Calculations on GeTiO₄ in P2/c with DFT (r2SCAN) (remark: without LO-TO splitting) yield a top zone-centre optical mode of 807 cm-1. Calculations on Ga₂Al₃PBi₄ in R3m with PET-OMat-S (machine-learned potential) (remark: without LO-TO splitting) yield a top zone-centre optical mode of 398 cm-1. Calculations on HfSnGe₂O₈ in Cmmm with SevenNet-0 (machine-learned potential) (remark: without LO-TO splitting) yield a top zone-centre optical mode of 779 cm-1. Calculations on ordered Ca₀.₂₅Sr₀.₇₅S in P4/mmm with DFT (r2SCAN) (remark: without LO-TO splitting) yield a top zone-centre optical mode of 283 cm-1.